First-principles data

Crystal, Symmetry, Theory, Remark, Result
CaCu3Mn3RuO12, R-3, r2SCAN, -, maximum on-site magnetic moment 2.44 μ_B; net magnetization 0.51 T; spin polarization ratio at the Fermi energy (absolute value) 30 %
Pm3Ac2S4, P-3m1, r²SCAN+rVV10, 4f moments left out, maximum on-site magnetic moment 0.09 μ_B; net magnetization 0.00 T; spin polarization ratio at the Fermi energy (absolute value) 0.0 %
Be₃EuO₄, P6̄2c, PBE, -, maximum on-site magnetic moment 6.72 μ_B; net magnetization 0.99 T; energy gain of the FM state over the most stable alternative spin configuration 2 meV per magnetic atom
TiMnO₄, I4₁md, r²SCAN+U, -, maximum on-site magnetic moment 2.56 μ_B; net magnetization 0.00 T; energy gain of the FM state over the most stable alternative spin configuration -5.9 meV per magnetic atom
CuCoF6, Imma, r²SCAN+U, -, maximum on-site magnetic moment 3.12 μ_B; net magnetization 0.00 T; energy gain of the FM state over the most stable alternative spin configuration -108 meV per magnetic atom
Ni₃Sr, R3̄m, r2SCAN, the magnetic order is undecided, maximum on-site magnetic moment 0.44 μ_B; net magnetization 0.14 T; spin polarization ratio at the Fermi energy (absolute value) 36 %; energy gain of the FM state over the most stable alternative spin configuration 0.0 meV per magnetic atom
Fe₅MnSi₂, P4/mmm, r2SCAN, -, maximum on-site magnetic moment 2.75 μ_B; net magnetization 0.00 T; spin polarization ratio at the Fermi energy (absolute value) 0.0 %; energy gain of the FM state over the most stable alternative spin configuration -25.7 meV per magnetic atom
SnGa₂Co₃, P6̄m2, r2SCAN, -, maximum on-site magnetic moment 1.52 μ_B; net magnetization 0.00 T; spin polarization ratio at the Fermi energy (absolute value) 0.0 %; energy gain of the FM state over the most stable alternative spin configuration -7 meV per magnetic atom